Computed values

Cd₂GeSiAs₄ [I-4], point defect V_Si | r2SCAN+rVV10 with HSE06 band edges (remark: further charges may be stable) | charge-state transition level (0/2−) referenced to the VBM: 0.89 eV | charge-state transition level (0/2−) under the CBM: 0.12 eV
Ag₂NiPdF₆ [P-1] | r2SCAN+U | θ_CW: 8.4 K
Y5Sc4Pt4 [I4/m] | DFT (r2SCAN) | magnetization M: 0.1 μB/atom
Pb₂Se₅ [P1], holes | r2SCAN with spin–orbit coupling (remark: The undoped crystal's own electrons and holes change the coefficient by 10 μV/K or more up to 10¹⁸ per cm³ at 300 K, up to 10¹⁹ at 600 K and up to 10²⁰ at 900 K, and the second set's often at heavier doping and lower temperature too. Those values, of which some even have their sign reversed, hang on the gap, and on giving electrons and holes the same relaxation time. r2SCAN usually makes a gap too narrow. HSE06 gives these bands a gap of 0.59 eV) | (S²σ/τ)_max at room temperature subject to abs(S) ≥ 100 μV/K: 5.0 ×10¹⁰ W/(m K² s)
RbCaAs [P4/nmm], holes | HSE06 with spin–orbit coupling | Seebeck coefficient at room temperature and a carrier concentration of 1e+18 cm⁻³: 767 μV K⁻¹ | Seebeck coefficient at room temperature and a carrier concentration of 1e+19 cm⁻³: 568 μV K⁻¹ | Seebeck coefficient at room temperature and a carrier concentration of 1e+20 cm⁻³: 371 μV K⁻¹ | Seebeck coefficient at room temperature and a carrier concentration of 1e+21 cm⁻³: 179 μV K⁻¹
Hf2IrPd [Fm-3m] | DFT (r2SCAN) | Hf 5d contribution to N(E_F) in states per eV per Hf atom: 0.80 | Ir 5d contribution to N(E_F) in states per eV per Ir atom: 0.58 | Pd 4d contribution to N(E_F) in states per eV per Pd atom: 0.29
PdRhTe₃ [Cmc2₁] | DFT (r2SCAN) | mean atoms-in-molecules (AIM) basin volume for Pd: 18.2 Å^3 | mean atoms-in-molecules (AIM) basin volume for Rh: 18.3 Å^3 | mean atoms-in-molecules (AIM) basin volume for Te: 26.8 Å^3
Al7P2As3Sb2 [R3m], -1.5% biaxial strain in the (10-10) plane | PET-MAD-S 1.6 (machine-learned potential) | energy difference ΔE with respect to the unstrained lattice: 4.569 meV/atom | average in-plane normal stress (+ tensile, − compressive): -2.053 GPa
Sc₅MgAs₆ [C2/m] | DFT (r2SCAN) | nearest-neighbour Sc–As distance: 2.72 Å | nearest-neighbour Mg–As distance: 2.77 Å
Ba₂Sc₃Sn₄ [P2₁/c] | DFT (r2SCAN) | plasma frequency ω_p: 0.76 eV | √⟨v_F²⟩: 1.78 ×10⁵ m/s | interconnect figure of merit ρλ: 178 ×10⁻¹⁶ Ω m² | minimum plasma energy ħω_p: 0.50 eV | largest intraband plasma frequency: 0.93 eV | resistivity–mean free path product along the best axis: 129 ×10⁻¹⁶ Ω m²
Sr₅Si₃ [I4/mcm] | HSE06 with spin–orbit coupling | intrinsic electrical conductivity divided by the relaxation time at room temperature: 14 ×10¹⁸ per Ω m s | intrinsic electrical conductivity divided by the relaxation time at 600 K: 18 ×10¹⁸ per Ω m s | intrinsic electrical conductivity divided by the relaxation time at 900 K: 23 ×10¹⁸ per Ω m s
NdIrIn₂ [Cmcm] | DFT (r2SCAN) | superconducting energy gap in the absence of 4f moments: 0.14 meV | superconducting penetration depth λ_L (4f moments omitted): 61 nm | ξ (no 4f moments): 490 nm | phonon-enhanced Sommerfeld coefficient: 8.7 mJ/(K² mol of formula units) | sum of the spin-up and spin-down DOS at the Fermi energy: 0.60 per eV per atom | plasma energy ħω_p: 4.0 eV
MoZn₄In₇Sn₄Sb₁₆ [P-4] | hybrid DFT (HSE06) | calculated energy band gap: 0.0 eV
Ba2Au2Ga [C2/m] | DFT (r2SCAN) | Ba 5d contribution to N(E_F) in states per eV per Ba atom: 0.60 | Au 5d contribution to N(E_F) in states per eV per Au atom: 0.069 | Ga 4s contribution to N(E_F) in states per eV per Ga atom: 0.035 | Ga 4p contribution to N(E_F) in states per eV per Ga atom: 1.19
SrPbH₂O₂ClBr [P3m1], 1/1 SL | hybrid DFT (HSE06) | median energy of optical excitations: 8.897 eV
TiFeIrSn [F-43m] | DFT (r2SCAN) | plasma frequency ω_p: 2.98 eV | √⟨v_F²⟩: 3.99 ×10⁵ m/s | interconnect figure of merit ρλ: 22.4 ×10⁻¹⁶ Ω m²
AgGa3P2Se2 [P-4m2] | DFT (r2SCAN) | crystal density: 4.96 g cm⁻³ | decomposition energy (negative if stable): 18 meV/atom | cohesive energy E_c: 3.42 eV atom⁻¹
K2AgIrCl6 [P-3m1] | PET-OMat-S (machine-learned potential) (remark: without LO-TO splitting) | ω_max(Γ): 306 cm-1
Pd₉AuGa₂ [P4/mmm] | DFT (r2SCAN) | second-order elastic constant C11: 203 GPa | second-order elastic constant C12: 157 GPa | second-order elastic constant C13: 168 GPa | second-order elastic constant C33: 202 GPa | second-order elastic constant C44: 68.9 GPa | second-order elastic constant C66: 58.5 GPa
Ni₂GeSi [P2₁/m], calculated at 600 K | DFT (r2SCAN) (remark: metallic, and in good metals electrons carry most of the heat; by r2SCAN, their part is 70 W/(m K) at 300 K; the lattice part leaves out scattering by electrons, so may be too high) | phonon thermal conductivity (κ_ph): 3.7 W/mK | isotope-pure lattice thermal conductivity (LTC): 3.7 W/mK | lattice thermal conductivity including grain-boundary scattering (100 nm grains): 2.9 W/mK | lattice component of thermal diffusivity: 1.1 mm²/s | volumetric heat capacity at constant volume: 3.20 MJ/(m³ K) | heat-capacity-weighted anharmonic phonon linewidth as a percentage of frequency: 2.8
HfZrN (11-20) surface [P3m1], film 8.1 angstroms in thickness | mBEEF | work function: 3.1 eV
TaNbFe₂ [Fm-3m] | DFT (r2SCAN) | magnitude of the Ta spin magnetic moment with spin-orbit coupling: 0.36 μ_B | magnitude of the Nb spin magnetic moment with spin-orbit coupling: 0.35 μ_B | magnitude of the Fe spin magnetic moment with spin-orbit coupling: 1.70 μ_B | net spin moment μ_S from a spin-orbit calculation: 2.08 μB per formula unit
MnFeSi₂ [P2₁] | DFT (r2SCAN) | max. atomic moment: 1.99 μ_B | saturation magnetisation μ_0M_s: 0.81 T | absolute value of the spin polarization at E_F: 68 %
C4H5N3O4S [P21/c] | hybrid DFT (HSE06) | calculated direct band gap: 4.13 eV | calculated SOC-corrected band gap: 4.13 eV